First-principles data

Q: What does EAM (force field) give for Fe3Pt2PdNi6 [Pmm2]?
A: The shear modulus (Hill average) is 55.94 GPa, the Young's modulus (Hill average) is 151.8 GPa, the Poisson's ratio (Hill average) is 0.357, the longitudinal speed of sound in a polycrystal is 4.593 km/s, the transverse speed of sound in a polycrystal is 2.165 km/s and the elastic Debye temperature is 318.8 K.

Q: What does MACE-MPA-0 (machine-learned potential) give for Ca2PdAu3Al2 [P3m1]?
A: The shear modulus (Hill average) is 28.79 GPa, the Young's modulus (Hill average) is 71.92 GPa, the elastic constant C11 is 108.2 GPa, the elastic constant C12 is 47.63 GPa, the elastic constant C13 is 22.68 GPa and the elastic constant C33 is 58.20 GPa.

Task: estimate the GGA-PBEsol result for Rb₃Cr₃Te₅S [Cm, no. 8].
Answer: shear modulus (Hill average) 21.10 GPa, Young's modulus (Hill average) 53.48 GPa, highest zone-centre vibration of the computed cell 251.5 cm⁻¹, largest spin moment on one atom 2.983 μB, energy of mixing from RbCrS2 and RbCrTe2 in the R3m structure 28.24 meV/atom and Poisson's ratio (Hill average) 0.267

Task: estimate the PET-OMat-S (machine-learned potential) result for Th3As4 [R-3m].
Answer: shear modulus (Hill average) 13.71 GPa, Young's modulus (Hill average) 38.58 GPa, elastic constant C11 102.4 GPa, elastic constant C12 88.95 GPa, elastic constant C13 65.09 GPa and elastic constant C33 60.23 GPa

Q: What does PET-OMAD-S (machine-learned potential) give for GaBP₂ [Pmc2₁, no. 26]?
A: The shear modulus (Hill average) is 75.43 GPa, the Young's modulus (Hill average) is 185.0 GPa, the Poisson's ratio (Hill average) is 0.226, the Vickers hardness (empirical estimate) is 11.39 GPa, the longitudinal speed of sound in a polycrystal is 7.444 km/s and the transverse speed of sound in a polycrystal is 4.428 km/s.

Q: What does GGA-PBEsol give for Na₂CdPbO₄ [P2/m, no. 10]?
A: The shear modulus (Hill average) is 46.02 GPa, the Young's modulus (Hill average) is 116.9 GPa, the Poisson's ratio (Hill average) is 0.270, the longitudinal speed of sound in a polycrystal is 4.656 km/s and the transverse speed of sound in a polycrystal is 2.613 km/s.

Q: What does PET-OMAD-S (machine-learned potential) give for La₄Al₃ [R3̄, no. 148]?
A: The shear modulus (Hill average) is 15.31 GPa, the Young's modulus (Hill average) is 41.59 GPa, the elastic constant C11 is 85.00 GPa, the elastic constant C12 is 38.65 GPa, the elastic constant C13 is 22.50 GPa and the elastic constant C33 is 102.5 GPa.

Q: What does Stillinger-Weber (force field) give for Cd3Zn2S5 [I-4m2]?
A: The shear modulus (Hill average) is 34.46 GPa, the Young's modulus (Hill average) is 88.97 GPa, the elastic constant C11 is 133.6 GPa, the elastic constant C12 is 36.34 GPa, the elastic constant C13 is 48.24 GPa and the elastic constant C33 is 106.2 GPa.

Q: What does EAM (force field) give for WMoPd₄ [P4/mmm, no. 123]?
A: The shear modulus (Hill average) is 29.84 GPa, the Young's modulus (Hill average) is 83.77 GPa, the elastic constant C11 is 215.2 GPa, the elastic constant C12 is 90.75 GPa, the elastic constant C13 is 131.3 GPa and the elastic constant C33 is 166.6 GPa.

Task: estimate the GGA-PBEsol result for Ca₂As₃PN₈ [P1, no. 1].
Answer: shear modulus (Hill average) 39.97 GPa, Young's modulus (Hill average) 101.3 GPa, highest zone-centre vibration of the computed cell 1014 cm⁻¹, energy of mixing from CaP2N4 and CaAs2N4 in the Cc structure 12.01 meV/atom, Poisson's ratio (Hill average) 0.267 and longitudinal speed of sound in a polycrystal 5.591 km/s

Q: What does PET-OMAD-S (machine-learned potential) give for MgBe₂P₂ [P3̄m1, no. 164]?
A: The shear modulus (Hill average) is 69.73 GPa, the Young's modulus (Hill average) is 166.2 GPa, the elastic constant C11 is 196.2 GPa, the elastic constant C12 is 49.96 GPa, the elastic constant C13 is 27.52 GPa and the elastic constant C33 is 207.6 GPa.

Task: estimate the PET-MAD-S 1.6 (machine-learned potential) result for SrMg3Ga [Cmcm].
Answer: shear modulus (Hill average) 10.11 GPa, Young's modulus (Hill average) 27.47 GPa, highest zone-centre vibration of the computed cell 269.4 cm⁻¹, Poisson's ratio (Hill average) 0.358, longitudinal speed of sound in a polycrystal 3.992 km/s and transverse speed of sound in a polycrystal 1.878 km/s

Task: estimate the GGA-PBEsol result for Ta₂Nb₂Co₄SiGe₃ [I4̄2m, no. 121].
Answer: shear modulus (Hill average) 110.5 GPa, Young's modulus (Hill average) 281.1 GPa, highest zone-centre vibration of the computed cell 353.5 cm⁻¹, energy of mixing from TaNbCo2Si2 and TaNbCo2Ge2 in the P-4m2 structure -1.627 meV/atom, Poisson's ratio (Hill average) 0.272 and longitudinal speed of sound in a polycrystal 6.060 km/s

Task: estimate the PET-OMat-S (machine-learned potential) result for CaCuBi [P4/nmm, no. 129].
Answer: shear modulus (Hill average) 20.88 GPa, Young's modulus (Hill average) 54.00 GPa, elastic constant C11 79.14 GPa, elastic constant C12 22.16 GPa, elastic constant C13 29.57 GPa and elastic constant C33 71.15 GPa

Task: estimate the r²SCAN result for 2H delafossite AuAlO₂.
Answer: shear modulus (Hill average) 78.46 GPa, Young's modulus (Hill average) 207.7 GPa, elastic constant C11 331.7 GPa, elastic constant C12 103.6 GPa and elastic constant C13 102.8 GPa

Task: estimate the LDA result for Ga₂Al₂P₃Sb [R3m, no. 160].
Answer: shear modulus (Hill average) 43.42 GPa, Young's modulus (Hill average) 109.4 GPa, elastic constant C11 138.4 GPa, elastic constant C12 47.26 GPa, elastic constant C13 38.61 GPa and elastic constant C33 158.9 GPa